Calculated properties

Compound & Space group & Theory & Result \\
\hline
CuAu-ordered In$_{0.5}$Al$_{0.5}$As & P$\bar{4}$m2, no. 115 & r2SCAN+rVV10 with HSE06 band edges & p-type Fermi-level pinning energy relative to the valence band maximum -0.42 eV; n-type doping limit (E$_{CBM}$ − E$_F$) -0.43 eV \\
VCs$_2$F$_4$ & I4/mmm, no. 139 & r2SCAN+U & cesium electric field gradient (V$_{zz}$) 1.82 ×10²¹ V/m²; Cs-site field-gradient asymmetry parameter 0.00; Cs quadrupolar coupling constant C$_Q$ (absolute value) 0.151 MHz; highest pure quadrupole resonance frequency of cesium 0.032 MHz; vanadium electric field gradient (V$_{zz}$) -2.77 ×10²¹ V/m²; V-site field-gradient asymmetry parameter 0.00 \\